- HfO2 (hafnium(IV) oxide) [Pca2_1, No. 29], Mg substituting for Hf next to Ta substituting for Hf: PBE0 (remark: some electrons of Mg_Hf–Ta_Hf(-5) may be the host's own; Mg_Hf–Ta_Hf(-5) may not be converged; some electrons of Ta_Hf(-3) may be the host's own) binding energy (positive if they attract) (Mg_Hf(-2) + Ta_Hf(-3) → Mg_Hf–Ta_Hf(-5)) -0.64 eV